DFT results

According to DFT (r2SCAN), Th2N2Te in I4/mmm has a D_calc of 9.26 g/cm3, an energy relative to competing phases of -365 meV atom⁻¹ and a cohesive energy (E_coh) of 6.81 eV atom⁻¹. In the lab, it shows a density of 9.44 g/cm³ ((Na0.25Bi0.75)2O2Cl type, X-ray density).
At the r2SCAN+rVV10 level, amorphous Al51Ge28Zr21 oxide (remark: a learned potential made the glass) shows a material density of 4.118 g/cm3, a modulus of elasticity in tension of 126.979 GPa, a mean coordination of the cations of 4.995, a mean bond length ⟨d⟩ of 1.896 Å and a formation energy per atom of -2.852 eV atom⁻¹.
At the DFT (r2SCAN) level, the zirconium tantalum nitride Zr₇Ta₂N₉ in Fm3̄m shows a D_calc of 8.89 g/cm3, an energy relative to competing phases of 94 meV atom⁻¹, a cohesive energy (E_coh) of 7.22 eV atom⁻¹ and a DOS at the Fermi level of 0.35 per eV per atom.
At the r2SCAN+rVV10 level, amorphous Nb55Si45 oxide (remark: a learned potential made the glass; the cells have voids) shows a material density of 3.30 g/cm3.
At the DFT (PBEsol) level, YCl3 in P63/m shows a D_calc of 3.522 g/cm3, a mean nearest-neighbor separation of 2.750 Å, an a-axis lattice constant of 7.335 Å, a c lattice constant of 3.952 Å and a mean Y-site bond distance (CN = 9) of 2.805 Å. In the lab, YCl3 (C2/m) shows a density of 2.67 g/cm³.
According to r2SCAN+rVV10, the gallium aluminum telluride GaAlTe₂ in P6₃mc has a D_calc of 4.76 g/cm3, an energy relative to competing phases of 2 meV atom⁻¹ and a cohesive energy (E_coh) of 3.38 eV atom⁻¹.
At the DFT (r2SCAN) level, Pd₂AuCd intermetallic in P4/mmm shows a D_calc of 13.11 g/cm3, an energy relative to competing phases of -13 meV atom⁻¹, a cohesive energy (E_coh) of 3.52 eV atom⁻¹ and a DOS at the Fermi level of 0.23 per eV per atom.
At the r2SCAN+U level, the zinc cobalt oxide ZnCo₂O₄ in Imma (non-spin-polarized) shows a D_calc of 6.26 g/cm3.